{"formula": "Na₃EuC₃O₉", "sg": "Ama2", "xc": "r2SCAN", "vibrational contribution to the entropy at 50 K [J/(mol K)]": 24, "vibrational contribution to the entropy at 100 K [J/(mol K)]": 93, "vibrational contribution to the entropy at 200 K [J/(mol K)]": 222, "vibrational contribution to the entropy at 298 K [J/(mol K)]": 320, "vibrational contribution to the entropy at 600 K [J/(mol K)]": 531, "vibrational contribution to the entropy at 1000 K [J/(mol K)]": 714}
{"formula": "ZnHgSeS", "sg": "R3m", "xc": "r²SCAN+rVV10", "vibrational contribution to the entropy at 50 K [J/(mol K)]": 35.6, "vibrational contribution to the entropy at 100 K [J/(mol K)]": 71.6, "vibrational contribution to the entropy at 200 K [J/(mol K)]": 126.0, "vibrational contribution to the entropy at 298 K [J/(mol K)]": 162.4, "vibrational contribution to the entropy at 600 K [J/(mol K)]": 230.0, "vibrational contribution to the entropy at 1000 K [J/(mol K)]": 280.4}
{"formula": "SnMgDy", "sg": "I4/mmm", "xc": "r2SCAN", "vibrational contribution to the entropy at 50 K [J/(mol K)]": 13.8, "vibrational contribution to the entropy at 100 K [J/(mol K)]": 42.6, "vibrational contribution to the entropy at 200 K [J/(mol K)]": 85.5, "vibrational contribution to the entropy at 298 K [J/(mol K)]": 113.4, "vibrational contribution to the entropy at 600 K [J/(mol K)]": 164.4, "vibrational contribution to the entropy at 1000 K [J/(mol K)]": 202.5}
{"formula": "TiAl₂Sr₃O₉", "sg": "P3̄m1", "xc": "r2SCAN", "vibrational contribution to the entropy at 50 K [J/(mol K)]": 14, "vibrational contribution to the entropy at 100 K [J/(mol K)]": 64, "vibrational contribution to the entropy at 200 K [J/(mol K)]": 190, "vibrational contribution to the entropy at 298 K [J/(mol K)]": 298, "vibrational contribution to the entropy at 600 K [J/(mol K)]": 530, "vibrational contribution to the entropy at 1000 K [J/(mol K)]": 712}
{"formula": "BaP3", "sg": "C2/m", "xc": "r²SCAN+rVV10", "vibrational contribution to the entropy at 50 K [J/(mol K)]": 14.8, "vibrational contribution to the entropy at 100 K [J/(mol K)]": 41.6, "vibrational contribution to the entropy at 200 K [J/(mol K)]": 86.8, "vibrational contribution to the entropy at 298 K [J/(mol K)]": 120.0, "vibrational contribution to the entropy at 600 K [J/(mol K)]": 185.2, "vibrational contribution to the entropy at 1000 K [J/(mol K)]": 235.2}
{"formula": "XeF₄ (xenon(IV) fluoride)", "sg": "P2₁/c", "xc": "r²SCAN+rVV10", "vibrational contribution to the entropy at 50 K [J/(mol K)]": 24.5, "vibrational contribution to the entropy at 100 K [J/(mol K)]": 60.5, "vibrational contribution to the entropy at 200 K [J/(mol K)]": 116.0, "vibrational contribution to the entropy at 298 K [J/(mol K)]": 156.5, "vibrational contribution to the entropy at 600 K [J/(mol K)]": 236.0, "vibrational contribution to the entropy at 1000 K [J/(mol K)]": 298.5, "expt.": "standard entropy = 166.9 J/(mol K) (solid, 298.15 K)"}
{"formula": "NiZnSrF₆", "sg": "P3̄1c", "xc": "r²SCAN+U", "vibrational contribution to the entropy at 50 K [J/(mol K)]": 20.7, "vibrational contribution to the entropy at 100 K [J/(mol K)]": 68.4, "vibrational contribution to the entropy at 200 K [J/(mol K)]": 162.9, "vibrational contribution to the entropy at 298 K [J/(mol K)]": 235.8, "vibrational contribution to the entropy at 600 K [J/(mol K)]": 381.6, "vibrational contribution to the entropy at 1000 K [J/(mol K)]": 493.2}
{"formula": "LaYS₃ (lanthanum yttrium sulfide)", "sg": "P2₁/m", "xc": "r2SCAN", "vibrational contribution to the entropy at 50 K [J/(mol K)]": 14.5, "vibrational contribution to the entropy at 100 K [J/(mol K)]": 49.5, "vibrational contribution to the entropy at 200 K [J/(mol K)]": 113.0, "vibrational contribution to the entropy at 298 K [J/(mol K)]": 157.5, "vibrational contribution to the entropy at 600 K [J/(mol K)]": 241.5, "vibrational contribution to the entropy at 1000 K [J/(mol K)]": 304.5}
{"formula": "Al₄InCuSe₈", "sg": "C2", "xc": "r2SCAN", "vibrational contribution to the entropy at 50 K [J/(mol K)]": 63, "vibrational contribution to the entropy at 100 K [J/(mol K)]": 172, "vibrational contribution to the entropy at 200 K [J/(mol K)]": 346, "vibrational contribution to the entropy at 298 K [J/(mol K)]": 469, "vibrational contribution to the entropy at 600 K [J/(mol K)]": 701, "vibrational contribution to the entropy at 1000 K [J/(mol K)]": 876}
{"formula": "Mg4CdS5", "sg": "P3m1", "xc": "r2SCAN", "vibrational contribution to the entropy at 50 K [J/(mol K)]": 29, "vibrational contribution to the entropy at 100 K [J/(mol K)]": 84, "vibrational contribution to the entropy at 200 K [J/(mol K)]": 192, "vibrational contribution to the entropy at 298 K [J/(mol K)]": 276, "vibrational contribution to the entropy at 600 K [J/(mol K)]": 439, "vibrational contribution to the entropy at 1000 K [J/(mol K)]": 564}
{"formula": "WCoZn₂O₆", "sg": "R3", "xc": "r²SCAN+U", "vibrational contribution to the entropy at 50 K [J/(mol K)]": 18, "vibrational contribution to the entropy at 100 K [J/(mol K)]": 59, "vibrational contribution to the entropy at 200 K [J/(mol K)]": 144, "vibrational contribution to the entropy at 298 K [J/(mol K)]": 214, "vibrational contribution to the entropy at 600 K [J/(mol K)]": 366, "vibrational contribution to the entropy at 1000 K [J/(mol K)]": 487}
{"formula": "LiSi₂N₃", "sg": "Cmc2₁", "xc": "r2SCAN", "vibrational contribution to the entropy at 50 K [J/(mol K)]": 0.6, "vibrational contribution to the entropy at 100 K [J/(mol K)]": 6.0, "vibrational contribution to the entropy at 200 K [J/(mol K)]": 30.0, "vibrational contribution to the entropy at 298 K [J/(mol K)]": 58.2, "vibrational contribution to the entropy at 600 K [J/(mol K)]": 133.2, "vibrational contribution to the entropy at 1000 K [J/(mol K)]": 201.6}
{"formula": "Al₄Sc₂Ba₆O₁₅", "sg": "P2/c", "xc": "r2SCAN", "vibrational contribution to the entropy at 50 K [J/(mol K)]": 51, "vibrational contribution to the entropy at 100 K [J/(mol K)]": 176, "vibrational contribution to the entropy at 200 K [J/(mol K)]": 416, "vibrational contribution to the entropy at 298 K [J/(mol K)]": 610, "vibrational contribution to the entropy at 600 K [J/(mol K)]": 1018, "vibrational contribution to the entropy at 1000 K [J/(mol K)]": 1345}
{"formula": "Cr₁₂Ga₂Zn₃S₂₄", "sg": "I4̄m2", "xc": "r2SCAN", "vibrational contribution to the entropy at 50 K [J/(mol K)]": 49, "vibrational contribution to the entropy at 100 K [J/(mol K)]": 230, "vibrational contribution to the entropy at 200 K [J/(mol K)]": 648, "vibrational contribution to the entropy at 298 K [J/(mol K)]": 984, "vibrational contribution to the entropy at 600 K [J/(mol K)]": 1648, "vibrational contribution to the entropy at 1000 K [J/(mol K)]": 2161}
{"formula": "Cu2Al2TeS3", "sg": "C2", "xc": "r2SCAN", "vibrational contribution to the entropy at 50 K [J/(mol K)]": 26.4, "vibrational contribution to the entropy at 100 K [J/(mol K)]": 78.4, "vibrational contribution to the entropy at 200 K [J/(mol K)]": 168.8, "vibrational contribution to the entropy at 298 K [J/(mol K)]": 236.0, "vibrational contribution to the entropy at 600 K [J/(mol K)]": 367.2, "vibrational contribution to the entropy at 1000 K [J/(mol K)]": 467.2}
{"formula": "Mg₅B₃O₉F", "sg": "Pnma", "xc": "r2SCAN", "vibrational contribution to the entropy at 50 K [J/(mol K)]": 4, "vibrational contribution to the entropy at 100 K [J/(mol K)]": 31, "vibrational contribution to the entropy at 200 K [J/(mol K)]": 130, "vibrational contribution to the entropy at 298 K [J/(mol K)]": 229, "vibrational contribution to the entropy at 600 K [J/(mol K)]": 466, "vibrational contribution to the entropy at 1000 K [J/(mol K)]": 673}
{"formula": "Pb₂Mg₂Rb₃Cs", "sg": "Pm", "xc": "r2SCAN", "vibrational contribution to the entropy at 50 K [J/(mol K)]": 124.8, "vibrational contribution to the entropy at 100 K [J/(mol K)]": 234.4, "vibrational contribution to the entropy at 200 K [J/(mol K)]": 361.6, "vibrational contribution to the entropy at 298 K [J/(mol K)]": 438.4, "vibrational contribution to the entropy at 600 K [J/(mol K)]": 576.8, "vibrational contribution to the entropy at 1000 K [J/(mol K)]": 678.4}
{"formula": "C4H8CuN2O6", "sg": "P21/c", "xc": "r²SCAN+rVV10", "vibrational contribution to the entropy at 50 K [J/(mol K)]": 38, "vibrational contribution to the entropy at 100 K [J/(mol K)]": 105, "vibrational contribution to the entropy at 200 K [J/(mol K)]": 223, "vibrational contribution to the entropy at 298 K [J/(mol K)]": 311, "vibrational contribution to the entropy at 600 K [J/(mol K)]": 517, "vibrational contribution to the entropy at 1000 K [J/(mol K)]": 712}
{"formula": "Ga₄MgO₇", "sg": "C2/c", "xc": "r2SCAN", "vibrational contribution to the entropy at 50 K [J/(mol K)]": 13, "vibrational contribution to the entropy at 100 K [J/(mol K)]": 53, "vibrational contribution to the entropy at 200 K [J/(mol K)]": 142, "vibrational contribution to the entropy at 298 K [J/(mol K)]": 220, "vibrational contribution to the entropy at 600 K [J/(mol K)]": 394, "vibrational contribution to the entropy at 1000 K [J/(mol K)]": 538}
{"formula": "alpha-dirhodium trioxide (Rh2O3)", "xc": "r2SCAN", "vibrational contribution to the entropy at 50 K [J/(mol K)]": 2.5, "vibrational contribution to the entropy at 100 K [J/(mol K)]": 13.0, "vibrational contribution to the entropy at 200 K [J/(mol K)]": 43.5, "vibrational contribution to the entropy at 298 K [J/(mol K)]": 74.5, "vibrational contribution to the entropy at 600 K [J/(mol K)]": 146.5, "vibrational contribution to the entropy at 1000 K [J/(mol K)]": 206.5}
{"formula": "zircon-type holmium(III) arsenate (HoAsO4)", "xc": "r2SCAN", "vibrational contribution to the entropy at 50 K [J/(mol K)]": 7.2, "vibrational contribution to the entropy at 100 K [J/(mol K)]": 30.0, "vibrational contribution to the entropy at 200 K [J/(mol K)]": 78.0, "vibrational contribution to the entropy at 298 K [J/(mol K)]": 118.2, "vibrational contribution to the entropy at 600 K [J/(mol K)]": 204.6, "vibrational contribution to the entropy at 1000 K [J/(mol K)]": 276.6}
{"formula": "In6AsO12", "sg": "R-3", "xc": "r2SCAN", "vibrational contribution to the entropy at 50 K [J/(mol K)]": 34, "vibrational contribution to the entropy at 100 K [J/(mol K)]": 114, "vibrational contribution to the entropy at 200 K [J/(mol K)]": 276, "vibrational contribution to the entropy at 298 K [J/(mol K)]": 412, "vibrational contribution to the entropy at 600 K [J/(mol K)]": 703, "vibrational contribution to the entropy at 1000 K [J/(mol K)]": 935}
{"formula": "AlRhFeTi", "sg": "F4̄3m", "xc": "r2SCAN", "vibrational contribution to the entropy at 50 K [J/(mol K)]": 2.4, "vibrational contribution to the entropy at 100 K [J/(mol K)]": 17.6, "vibrational contribution to the entropy at 200 K [J/(mol K)]": 58.0, "vibrational contribution to the entropy at 298 K [J/(mol K)]": 90.4, "vibrational contribution to the entropy at 600 K [J/(mol K)]": 155.6, "vibrational contribution to the entropy at 1000 K [J/(mol K)]": 205.6}
{"formula": "GaCa₃N₃", "sg": "P6₃/m", "xc": "r2SCAN", "vibrational contribution to the entropy at 50 K [J/(mol K)]": 6.3, "vibrational contribution to the entropy at 100 K [J/(mol K)]": 32.2, "vibrational contribution to the entropy at 200 K [J/(mol K)]": 95.2, "vibrational contribution to the entropy at 298 K [J/(mol K)]": 147.0, "vibrational contribution to the entropy at 600 K [J/(mol K)]": 256.2, "vibrational contribution to the entropy at 1000 K [J/(mol K)]": 342.3}